First-principles data

[r2SCAN meta-GGA] orthorhombic AgGeON (Pmc21), (011) surface plane (remark: may be polar): surface energy γ = 0.98 J m-2
[r2SCAN meta-GGA] monoclinic Cr5Se8 (C2/m), (001) surface plane, terminated by a half layer of Se, with Cr beneath: surface energy γ = 0.47 J m-2
[r2SCAN meta-GGA] Zr6N7 (Cmcm), (027) surface: surface energy γ = 1.83 J m-2
[r²SCAN+SOC] cubic MgCu2In (Fm-3m), (110) surface plane, film thickness 11.1 Å (remark: doubtful: it includes the strain energy of another functional's geometry): surface energy γ = 0.96 J m-2
[r²SCAN+rVV10] hexagonal Li5Sr3Si4 (P-6), (11-20) surface plane: surface energy γ = 0.38 J m-2
[r2SCAN meta-GGA] triclinic Fe2CoAs2P4 (P-1), (20-3) surface plane, spin-unpolarized: surface energy γ = 1.44 J m-2
[optB88-vdW] monoclinic Sc4AuSe3 (P2/c), (010) surface plane, film thickness 7.7 Å (remark: doubtful: it includes the strain energy of another functional's geometry): surface energy γ = 1.47 J m-2
[r2SCAN meta-GGA] Mn3Fe (Pmmm), (100) surface: surface energy γ = 1.79 J m-2
[r²SCAN+rVV10] triclinic Sm2Hg2W3O12(SO4) (P1), (001) surface plane, same facet, different termination: surface energy γ = 0.67 J m-2
[r²SCAN+rVV10] SrCaAu2As2 (P-62m), (20-21) surface: surface energy γ = 0.87 J m-2
[r²SCAN+rVV10] hexagonal BiInO2 (P63/mmc), (20-21) surface plane: surface energy γ = 1.02 J m-2
[r²SCAN+U+rVV10] C6H12CaMnO12 (C2/c), (10-1) surface, ending in H (out of 3 H) over 2 H (out of 3 H) and C: surface energy γ = 0.21 J m-2
[r2SCAN meta-GGA] tetragonal Nb2B (P42/mnm), (210) surface plane: surface energy γ = 2.34 J m-2
[r²SCAN+rVV10] cubic YF3 (Pm-3m), (111) surface plane (remark: perhaps lowered by a distortion): surface energy γ = 0.78 J m-2
[r²SCAN+rVV10] orthorhombic SrSn4Te5 (Immm), (103) surface plane, SnTe-terminated, with SnTe and SrTe beneath: surface energy γ = 0.36 J m-2
[r2SCAN meta-GGA] orthorhombic RuTeSe (Pbca), (100) surface plane: surface energy γ = 0.99 J m-2